Computed values

1. Sc5TiCo6 (Cmmm): r²SCAN theoretical VBM–CBM gap 0.00 eV
2. MnTe6O13 (R-3): r2SCAN+U 1D u_rms(Mn) at 298 K 0.089 Å, 1D u_rms(Te) at 298 K 0.092 Å, 1D u_rms(O) at 298 K 0.112 Å
3. ZrMoB3 (Cmcm): r²SCAN V_zz(Zr) 2.57 ×10²¹ V/m², (V_xx − V_yy)/V_zz at the Zr site 0.42, Zr quadrupolar coupling magnitude 10.9 MHz, highest pure quadrupole resonance frequency of zirconium 3.18 MHz, V_zz(Mo) -6.93 ×10²¹ V/m², (V_xx − V_yy)/V_zz at the Mo site 0.72
4. ordered Mg0.5Hg0.5S (R-3m), at 2 GPa: PBEsol (remark: without LO-TO splitting) highest optical phonon frequency at Γ 395 cm^-1
5. Sr2BeP2 (Cmc21): HSE06 theoretical VBM–CBM gap 0.27 eV
6. Tm4Zn5Ge6 (Cmc21): r²SCAN average Bader charge of Tm 1.60 e, average Bader charge of Zn 0.12 e, average Bader charge of Ge -1.17 e
7. K2Sc2NpO6 (C2/m): r²SCAN total magnetic moment per atom 0.00 μ_B/atom
8. CuZn2(AsO4)2 (P-1), at 300 K: r²SCAN median mean free path (MFP) of heat-conducting phonons 36 nm, median v_g of heat-carrying phonons 2.7 km/s, median relaxation time τ of the heat carriers 11 ps
9. Si2Te (Cmcm): HSE12s DOS within ~0.2 eV of E_F 0.037 states/eV per atom
10. Bi2MgO4 (C2/m), N_{O}, site 4i at 0.17 0 0.81: r2SCAN with HSE06 band edges number of unpaired electrons (q = +3) 0.00, number of unpaired electrons (q = +2) 1, number of unpaired electrons (q = +1) 0.00, number of unpaired electrons (q = -1) 0.00
11. GdPt2Si2 (P4/nmm), Co_{Pt} (5-fold site), 25% Co: HISS (remark: doubtful: the cells may be in different spin or electronic states, so their differences needn't come from the stated change) DOS within ~0.4 eV of E_F 0.336 states/eV per atom, degree of spin polarisation around E_F 8.84 %, net spin magnetic moment per cell 14.8 Bohr magnetons
12. Ba2AuGaN (P21/m): r2SCAN+rVV10 Ba 5p orbital occupancy per atom 5.9, occupied Ba 5p band centre relative to E_F -13.65 eV, Au 5d orbital occupancy per atom 9.7, occupied Au 5d band centre relative to E_F -4.67 eV, Ga 4s orbital occupancy per atom 1.4, occupied Ga 4s band centre relative to E_F -5.84 eV